{"formula": "BiWO4", "sg": "No. 63", "xc": "r2SCAN+rVV10", "net magnetic moment [μB/formula unit]": 0.00}
{"formula": "NbBr2Cl2", "sg": "No. 71", "xc": "HSE06+D3", "net magnetic moment [μB/formula unit]": 0.00}
{"formula": "RhPd14Ag", "sg": "No. 38", "xc": "DFT (r2SCAN)", "net magnetic moment [μB/formula unit]": 6.91}
{"formula": "YNi4PdP3", "sg": "Cmcm", "xc": "DFT (r2SCAN)", "net magnetic moment [μB/formula unit]": 0.00}
{"formula": "perovskite-type RbNbO3", "sg": "No. 38", "xc": "DFT (r2SCAN)", "net magnetic moment [μB/formula unit]": 0.00}
{"formula": "VAu3", "sg": "No. 194", "xc": "PBEsol+SOC", "remark": "not the ground state", "net magnetic moment [μB/formula unit]": 2.61}
{"formula": "GeMnSe4", "sg": "No. 12", "xc": "rVV10", "remark": "another spin order may be lower", "net magnetic moment [μB/formula unit]": 2.54}
{"formula": "Rb2MoBr6", "sg": "No. 128", "xc": "r2SCAN+U+rVV10", "net magnetic moment [μB/formula unit]": 0.00}